[HSE06 + spin-orbit coupling] Al2SnO(BO3)2 [R32, rhombohedral], n-type carriers: S at carrier concentration 1e+18 cm⁻³ and T = 600 K = -758 μV/K, S at carrier concentration 1e+19 cm⁻³ and T = 600 K = -560 μV/K, S at carrier concentration 1e+20 cm⁻³ and T = 600 K = -362 μV/K, S at carrier concentration 1e+21 cm⁻³ and T = 600 K = -168 μV/K
[r2SCAN meta-GGA] SrNb2O6 [C2/m, monoclinic]: lowest optical-branch frequency at the BZ center (negative for an imaginary mode) = 111.1 cm⁻¹, κl,avg (300 K) = 6.059 W m⁻¹ K⁻¹, lattice thermal conductivity (κxx + κyy + κzz)/3 at room temperature with one isotope per element = 6.069 W m⁻¹ K⁻¹